At the DFT (r2SCAN) level, Ti4C2PSe (space group No. 187) shows a unit cell volume (Z = 1) of 104.0 Å³.
At the DFT (PBEsol) level, Na3TaNb2O9 (space group Cmmm) shows a unit cell volume (Z = 2) of 368.3 Å³.
According to MACE-MPA-0 (machine-learned potential), FeNiB2 (space group No. 8) has a unit cell volume (32 atoms) of 253.5 Å³ and a volume per atom of 7.922 Å³.
According to SevenNet-l3i5 (machine-learned potential), ThAsTe (space group No. 129) has a unit cell volume of 165.6 Å³ and a number of atoms in the cell of 6.
According to DFT (PBEsol), TaNb2VO10 (space group Amm2) has a unit cell volume (Z = 2) of 455.9 Å³.
At the DFT (PBEsol) level, MnCo2Al5 (space group No. 139) shows a unit cell volume (Z = 2) of 203.4 Å³.
According to DFT (r2SCAN), SrCaO2 (space group P4/mmm) has a unit cell volume of 62.79 Å³ and a number of atoms in the cell of 4.
According to DFT (r2SCAN), Tl4BeAl4Si2S13 (space group No. 120) has a unit cell volume of 2511 Å³ and a number of formula units Z of 4.
According to DFT (LDA), CdHg3Te4 (space group No. 121) has a unit cell volume (16 atoms) of 528.7 Å³.
According to DFT (r2SCAN), HfBeB (space group P63/mmc) has a unit cell volume of 67.32 Å³ and a number of formula units Z of 2.
At the PBE+U level, Cs3LiCrO4 (space group C2/c) shows a unit cell volume (Z = 4) of 745.2 Å³.
According to DFT (r2SCAN), SrSc4O6 (space group No. 63) has a unit cell volume (44 atoms) of 530.2 Å³ and a volume per atom of 12.05 Å³.
At the rigid-ion Morse (force field) level, GeSi2O6 (space group No. 15) shows a unit cell volume of 395.9 Å³ and a number of formula units Z of 4.
At the DFT (PBE) level, GeS2O6 (space group No. 14) shows a unit cell volume of 246.7 Å³, a number of formula units Z of 2 and a volume per atom of 13.71 Å³.
At the MACE-MPA-0 (machine-learned potential) level, La7YO12 (space group No. 6) shows a unit cell volume of 314.5 Å³, a number of formula units Z of 1 and a volume per atom of 15.72 Å³.
At the rev-vdW-DF2 level, LiHF (space group No. 12) shows a unit cell volume (12 atoms) of 109.5 Å³.
At the DFT (r2SCAN) level, Be2Ag4SiGeS8 (space group No. 38) shows a unit cell volume of 620.9 Å³ and a number of formula units Z of 2.
At the r2SCAN+U+rVV10 level, FrRaCrF5 (space group I4/mmm) shows a unit cell volume of 612.8 Å³, a number of atoms in the cell of 32 and a volume per atom of 19.15 Å³.
At the HSE06+D3 level, COSe (space group R3m) shows a unit cell volume (hexagonal axes, 9 atoms) of 230.9 Å³.
At the DFT (r2SCAN) level, Cs2TlF5 (space group Immm) shows a unit cell volume of 831.4 Å³, a number of formula units Z of 4 and a volume per atom of 25.98 Å³.
At the DFT (r2SCAN) level, InGe2 (space group C2/m) shows a unit cell volume (72 atoms) of 1832 Å³.
At the rigid-ion Morse (force field) level, high quartz (silicon(IV) oxide) shows a unit cell volume of 124.6 Å³, a number of atoms in the cell of 9 and a volume per atom of 13.85 Å³.
According to DFT (r2SCAN), Sc2W7 (space group No. 139) has a unit cell volume (18 atoms) of 315.7 Å³.
At the DFT (LDA) level, Sc2Sn2O7 (space group No. 12) shows a unit cell volume (22 atoms) of 309.9 Å³.